First-principles data

formula & space group & functional & result \\
\hline
ThWB$_{4}$ & Cmmm, #65 & r2SCAN & density of states at the Fermi level with spin-orbit coupling 0.34 per eV per atom \\
Zr2TaS6 & C2/m & r2SCAN+rVV10 & density of states at the Fermi level with spin-orbit coupling 0.29 per eV per atom; atomisation energy per atom including spin-orbit effects 5.78 eV/atom \\
LaY$_{2}$Te$_{3}$ & Immm, #71 & r2SCAN+rVV10 & density of states at the Fermi level with spin-orbit coupling 0.60 per eV per atom \\
Li$_{5}$Ca$_{7}$Sn$_{11}$ & Cmcm, #63 & r2SCAN & density of states at the Fermi level with spin-orbit coupling 0.29 per eV per atom \\